Computed values

We ran DFT (r2SCAN) on BaCoSi2 (Pmmn) and found that its bulk resistivity times mean free path along the axis where the product is largest is 106 ×10⁻¹⁶ Ω m².
When V2Mn3Ga (Cmmm) is calculated with DFT (r2SCAN), the bulk resistivity times mean free path along the axis where the product is largest is 18.6 ×10⁻¹⁶ Ω m² and the current spin polarisation P is 85 %.
When Ir3PtGe4 (Pm) is calculated with DFT (r2SCAN), the bulk resistivity times mean free path along the axis where the product is largest is 44.1 ×10⁻¹⁶ Ω m².
We ran DFT (r2SCAN) on V5Ru6Rh (Immm) and found that its bulk resistivity times mean free path along the axis where the product is largest is 19.3 ×10⁻¹⁶ Ω m².
We ran DFT (r2SCAN) on Sr3GaSn2 (Pnma) and found that its bulk resistivity times mean free path along the axis where the product is largest is 195 ×10⁻¹⁶ Ω m².
We ran DFT (r2SCAN) on SrPdAl6 (P4/mmm) and found that its bulk resistivity times mean free path along the axis where the product is largest is 27.4 ×10⁻¹⁶ Ω m².
When La3Zn2 (I4/mmm) is calculated with DFT (r2SCAN), the bulk resistivity times mean free path along the axis where the product is largest is 39.2 ×10⁻¹⁶ Ω m² and the current spin polarisation P is 23 %.
We ran r2SCAN+rVV10 on CaCuBi2 (P4/nmm) and found that its bulk resistivity times mean free path along the axis where the product is largest is 34.9 ×10⁻¹⁶ Ω m².